Simulation summary

At the r2SCAN level, Ni7Ir2Cu2 (space group No. 2) shows an ωp of 3.38 eV, an RMS Fermi velocity of 2.34 ×10⁵ m/s, a ρ·λ of 13.0 ×10⁻¹⁶ Ω m², a lowest plasma frequency ωp of 2.79 eV, a Drude plasma energy (maximum over directions) of 3.80 eV and a ρ × λ (best axis) of 11.4 ×10⁻¹⁶ Ω m².

At the r2SCAN level, Sr2NiSn6 (space group No. 38) shows an ωp of 4.32 eV, an RMS Fermi velocity of 7.21 ×10⁵ m/s, a ρ·λ of 20.2 ×10⁻¹⁶ Ω m², a lowest plasma frequency ωp of 1.57 eV, a Drude plasma energy (maximum over directions) of 5.43 eV and a ρ × λ (best axis) of 13.5 ×10⁻¹⁶ Ω m².

At the r²SCAN+rVV10 level, LaFeB (space group No. 129) shows an ωp of 2.10 eV, an RMS Fermi velocity of 3.10 ×10⁵ m/s, a ρ·λ of 39.4 ×10⁻¹⁶ Ω m², a lowest plasma frequency ωp of 0.57 eV, a Drude plasma energy (maximum over directions) of 2.55 eV and a ρ × λ (best axis) of 27.4 ×10⁻¹⁶ Ω m².

At the r2SCAN level, Y4PdGa12 (space group Im-3m) shows an ωp of 3.54 eV, an RMS Fermi velocity of 6.35 ×10⁵ m/s and a ρ·λ of 27.0 ×10⁻¹⁶ Ω m².

At the r2SCAN level, W2Co (space group I4/mcm) shows an ωp of 3.27 eV, an RMS Fermi velocity of 2.68 ×10⁵ m/s, a ρ·λ of 13.4 ×10⁻¹⁶ Ω m², a lowest plasma frequency ωp of 2.93 eV, a Drude plasma energy (maximum over directions) of 3.85 eV and a ρ × λ (best axis) of 10.0 ×10⁻¹⁶ Ω m².

At the r2SCAN level, Ca2Au4Ga3Sb (space group No. 115) shows an ωp of 5.24 eV, an RMS Fermi velocity of 7.06 ×10⁵ m/s, a ρ·λ of 13.3 ×10⁻¹⁶ Ω m², a lowest plasma frequency ωp of 3.93 eV, a Drude plasma energy (maximum over directions) of 5.79 eV and a ρ × λ (best axis) of 11.0 ×10⁻¹⁶ Ω m².

According to r2SCAN, NaClF5 (space group No. 63) has an ωp of 2.78 eV, an RMS Fermi velocity of 7.24 ×10⁵ m/s, a ρ·λ of 45.9 ×10⁻¹⁶ Ω m², a lowest plasma frequency ωp of 0.03 eV, a Drude plasma energy (maximum over directions) of 4.81 eV and a ρ × λ (best axis) of 15.3 ×10⁻¹⁶ Ω m².

At the r2SCAN level, TiP-type zirconium monophosphide shows an ωp of 3.20 eV, an RMS Fermi velocity of 4.84 ×10⁵ m/s, a ρ·λ of 25.5 ×10⁻¹⁶ Ω m², a lowest plasma frequency ωp of 2.52 eV, a Drude plasma energy (maximum over directions) of 3.50 eV and a ρ × λ (best axis) of 22.3 ×10⁻¹⁶ Ω m².

According to r2SCAN, Ca2Pd4GeSi (space group No. 164) has an ωp of 5.86 eV, an RMS Fermi velocity of 7.23 ×10⁵ m/s, a ρ·λ of 11.0 ×10⁻¹⁶ Ω m², a lowest plasma frequency ωp of 3.45 eV, a Drude plasma energy (maximum over directions) of 6.75 eV and a ρ × λ (best axis) of 8.67 ×10⁻¹⁶ Ω m².

At the r2SCAN level, Ni5Zn2Ge (space group No. 139) shows an ωp of 4.83 eV, an RMS Fermi velocity of 4.44 ×10⁵ m/s, a ρ·λ of 9.85 ×10⁻¹⁶ Ω m², a lowest plasma frequency ωp of 4.30 eV, a Drude plasma energy (maximum over directions) of 5.75 eV and a ρ × λ (best axis) of 7.39 ×10⁻¹⁶ Ω m².

At the r2SCAN level, Zn12InAl6 (space group No. 166) shows an ωp of 5.70 eV, an RMS Fermi velocity of 7.92 ×10⁵ m/s, a ρ·λ of 12.9 ×10⁻¹⁶ Ω m², a lowest plasma frequency ωp of 5.39 eV, a Drude plasma energy (maximum over directions) of 5.85 eV and a ρ × λ (best axis) of 12.3 ×10⁻¹⁶ Ω m².

At the r2SCAN level, Co2FeAl (space group P4/mmm) shows an ωp of 5.30 eV, an RMS Fermi velocity of 7.51 ×10⁵ m/s, a ρ·λ of 13.6 ×10⁻¹⁶ Ω m², a lowest plasma frequency ωp of 5.22 eV, a Drude plasma energy (maximum over directions) of 5.45 eV and a ρ × λ (best axis) of 13.4 ×10⁻¹⁶ Ω m².

At the r2SCAN level, NaZn13-type LaCo13 shows an ωp of 3.23 eV, an RMS Fermi velocity of 2.44 ×10⁵ m/s, a ρ·λ of 17.4 ×10⁻¹⁶ Ω m² and a charge-current spin polarization Pj of 65 %.

According to r2SCAN, CuPd2S4 (space group No. 65) has an ωp of 2.36 eV, an RMS Fermi velocity of 4.67 ×10⁵ m/s, a ρ·λ of 49.8 ×10⁻¹⁶ Ω m², a lowest plasma frequency ωp of 0.81 eV, a Drude plasma energy (maximum over directions) of 3.85 eV and a ρ × λ (best axis) of 21.1 ×10⁻¹⁶ Ω m².

According to r2SCAN, Sr3Ir2Ga4 (space group No. 12) has an ωp of 2.71 eV, an RMS Fermi velocity of 3.51 ×10⁵ m/s, a ρ·λ of 25.6 ×10⁻¹⁶ Ω m², a lowest plasma frequency ωp of 1.68 eV, a Drude plasma energy (maximum over directions) of 3.11 eV and a ρ × λ (best axis) of 19.3 ×10⁻¹⁶ Ω m².

According to r2SCAN, Ba4Ag (space group No. 87) has an ωp of 1.73 eV, an RMS Fermi velocity of 2.65 ×10⁵ m/s, a ρ·λ of 46.2 ×10⁻¹⁶ Ω m², a lowest plasma frequency ωp of 1.28 eV, a Drude plasma energy (maximum over directions) of 2.40 eV and a ρ × λ (best axis) of 25.4 ×10⁻¹⁶ Ω m².